DFT results

r²SCAN run on SrGeO3 (strontium germanate) (P-1) finished: energy above hull = 0.0 meV/atom, cohesive energy = 5.36 eV/atom, density = 4.59 g/cm³; vs measured: density 4.47 g/cm³ (triclinic, direct density measurement)
r2SCAN+rVV10 run on Rb3NbTe2Se2 (Fmm2) finished: energy above hull = 30 meV/atom, cohesive energy = 3.60 eV/atom, density = 4.07 g/cm³, formation energy with spin-orbit coupling = -1.134 eV/atom
r²SCAN run on KY(NH2)4 (C2/c) finished: energy above hull = 0.0 meV/atom, cohesive energy = 3.68 eV/atom, density = 2.08 g/cm³
r²SCAN run on Ge2 K2 O7 Sn2 (P-3m1) finished: energy above hull = 0.0 meV/atom, cohesive energy = 4.58 eV/atom, density = 4.30 g/cm³, formation energy with spin-orbit coupling = -1.821 eV/atom